First-principles data

* Hf₅Zr₂N₇ in #12: PET-OMAD-S (machine-learned potential) unit cell volume (Z = 2) 321.6 Å³
* ε-molybdic oxide: LDA volume of the unit cell 95.02 Å³, number of atoms in the cell 8
* GeBiSbSe₄ in #119: MACE-MPA-0 (machine-learned potential) volume of the conventional unit cell (14 atoms) 386.5 Å³
* SrZrO3 in R-3c: r²SCAN unit cell volume (hexagonal axes) 418.4 Å³, number of formula units Z 6
* In2PAs in P-4m2: GFN1-xTB (tight binding) cell volume 109.0 Å³, number of atoms in the cell 4
* Ti₂Rh₂Co₃Ni in #69: PBEsol unit cell volume (32 atoms) 383.4 Å³, volume per atom 11.98 Å³
* Ta₂GaC MAX phase: HSEsol volume of the unit cell (8 atoms) 111.0 Å³
* NiAs-type SnCu in #194: PBE cell volume (4 atoms) 77.39 Å³
* Ca4TeSI2 in P2/m: LDA volume of the conventional unit cell 225.1 Å³, number of atoms in the cell 8
* scheelite lutetium orthoniobate in #88: HSE06 cell volume (24 atoms) 287.8 Å³
* CaSc₅Zn₆ in #71: r²SCAN conventional cell volume (24 atoms) 461.0 Å³
* MnCoIrSn in Pmmm: PBEsol unit cell volume (4 atoms) 56.77 Å³, volume per atom 14.19 Å³
* HfZr₂N in #65: BLYP unit cell volume 148.4 Å³, number of formula units Z 2
* Ga₂PAs in #115: PBE volume of the unit cell 180.7 Å³, number of formula units Z 2, volume per atom 22.59 Å³
* MoMn₃Ge₄ in #146: MACE-MPA-0 (machine-learned potential) volume of the unit cell (hexagonal axes, Z = 3) 340.7 Å³
* sodium hexafluorophosphate in #225: PBEsol unit cell volume 478.1 Å³, number of atoms in the cell 32
* Ca₂AuC in #63: PBEsol unit cell volume 325.2 Å³, number of formula units Z 4, volume per atom 20.32 Å³
* TiNb₂ in #65: PET-OMat-S (machine-learned potential) cell volume V (Z = 4) 214.6 Å³
* CaPtGe in P213: r²SCAN cell volume (Z = 4) 269.4 Å³, volume per atom 22.45 Å³
* CsCl-type AlRh: PBEsol volume of the unit cell (Z = 1) 26.52 Å³
* CdSnBi₂ in #225: PBEsol unit-cell volume (Z = 4) 440.0 Å³
* ordered In₀.₅Al₀.₅Sb in #21: r²SCAN unit cell volume (8 atoms) 204.5 Å³
* Pb₂CdSe₃ in #71: r²SCAN unit cell volume 327.8 Å³, number of formula units Z 2
* KTl₅S₃ in #8: r²SCAN+rVV10 unit cell volume (Z = 2) 528.1 Å³